{"formula": "cubic ZnIn2S4", "case": "substitutional Ni impurity at the Zn site", "xc": "HSE06", "ε(0/3+) − E_v [eV]": 0.18, "E_c − ε(0/3+) [eV]": 2.18, "ε(1−/0) − E_v [eV]": 1.92, "E_c − ε(1−/0) [eV]": 0.44}
{"formula": "chekhovichite (Bi2Te2O5(TeO3)2)", "case": "O interstitial", "xc": "r2SCAN with HSE06 band edges", "remark": "further charges may be stable", "ε(2−/0) − E_v [eV]": 1.72, "E_c − ε(2−/0) [eV]": 2.35}
{"formula": "LaCuTeS", "sg": "P21/c", "case": "interstitial H", "xc": "r2SCAN with HSE06 band edges", "ε(0/1+) − E_v [eV]": 0.38, "E_c − ε(0/1+) [eV]": 0.68, "ε(1−/0) − E_v [eV]": 0.62, "E_c − ε(1−/0) [eV]": 0.44}
{"formula": "Ca5Ge3O11", "sg": "#2", "case": "interstitial H", "xc": "HSE06", "ε(1−/1+) − E_v [eV]": 3.69, "E_c − ε(1−/1+) [eV]": 1.50}
{"formula": "Ag2Ti4O9", "sg": "#12", "case": "substitutional C impurity at the O site, atomic position 4i: 0.48, 0, 0.14", "xc": "HSE06", "ε(2+/4+) − E_v [eV]": 1.50, "E_c − ε(2+/4+) [eV]": 1.67, "ε(2−/1−) − E_v [eV]": 2.04, "E_c − ε(2−/1−) [eV]": 1.13}
{"formula": "Nb2Pd3Se8", "sg": "#55", "case": "missing Se atom, Wyck. 4h, x/a = 0.07, y/b = 0.38, z/c = 0.5", "xc": "DD-RSH-CAM", "ε(0/1+) − E_v [eV]": 0.35, "E_c − ε(0/1+) [eV]": 0.65}
{"formula": "PKU-5 (Al4B6O15)", "case": "O vacancy, site 9b at 0.07 0.68 0.26", "xc": "DD-RSH-CAM", "remark": "further charges may be stable", "ε(0/2+) − E_v [eV]": 5.34, "E_c − ε(0/2+) [eV]": 5.09, "ε(2−/0) − E_v [eV]": 9.21, "E_c − ε(2−/0) [eV]": 1.23}
{"formula": "β-Ga2O3", "case": "C–Mg defect pair (C_O–Mg_Ga)", "xc": "PBE0", "ε(1−/0) − E_v [eV]": 3.75, "ε(2−/1−) − E_v [eV]": 4.20}
{"formula": "Ag2MgSiTe4", "sg": "#121", "case": "interstitial H", "xc": "HSE06", "ε(1−/1+) − E_v [eV]": 0.60, "E_c − ε(1−/1+) [eV]": 0.82}
{"formula": "HfTiO4", "sg": "#2", "case": "Hf interstitial", "xc": "DD-RSH-CAM", "ε(3+/4+) − E_v [eV]": 3.46, "E_c − ε(3+/4+) [eV]": 2.59, "ε(2+/3+) − E_v [eV]": 5.34, "E_c − ε(2+/3+) [eV]": 0.72}
{"formula": "CuPt-ordered In2AsP", "case": "interstitial H", "xc": "DD-RSH-CAM", "ε(0/1+) − E_v [eV]": 0.87, "E_c − ε(0/1+) [eV]": 0.00}
{"formula": "C19H20O", "sg": "Cmc21", "case": "F on O's site", "xc": "DD-RSH-CAM", "ε(0/1+) − E_v [eV]": 1.54, "E_c − ε(0/1+) [eV]": 4.43, "ε(1−/0) − E_v [eV]": 5.57, "E_c − ε(1−/0) [eV]": 0.40}
{"formula": "RbSbS2", "sg": "#2", "case": "S interstitial", "xc": "HSE06", "ε(0/2+) − E_v [eV]": 0.67, "E_c − ε(0/2+) [eV]": 2.02, "ε(2−/0) − E_v [eV]": 1.81, "E_c − ε(2−/0) [eV]": 0.88}
{"formula": "příbramite (CuSbSe2)", "sg": "Pnma", "case": "Te on Sb's site", "xc": "DD-RSH-CAM", "remark": "further charges may be stable", "ε(1−/1+) − E_v [eV]": 0.65, "E_c − ε(1−/1+) [eV]": 0.66}
{"formula": "CsCdAsSe3", "sg": "P21/c", "case": "Cd vacancy", "xc": "HSE06", "ε(0/2+) − E_v [eV]": 0.52, "E_c − ε(0/2+) [eV]": 2.31, "ε(2−/0) − E_v [eV]": 1.51, "E_c − ε(2−/0) [eV]": 1.32}
{"formula": "CaFe2O4-type SrSc2O4", "case": "substitutional F impurity at the O site, Wyckoff position 4c at (0.38, 0.25, 0.52)", "xc": "r2SCAN with HSE06 band edges", "remark": "further charges may be stable", "ε(0/1+) − E_v [eV]": 5.04, "E_c − ε(0/1+) [eV]": 0.11}